DFT results

[PET-OMAD-S (machine-learned potential)] B2 LuAu (Pm-3m): bulk elastic modulus = 96 GPa
[PET-MAD-S 1.6 (machine-learned potential)] L10 PtZn: bulk elastic modulus = 179 GPa
[r²SCAN+rVV10] LiSbF₆ (R3̄, #148): bulk elastic modulus = 27 GPa
[PBEsol] TaNbP2 (P4/mmm): bulk elastic modulus = 192 GPa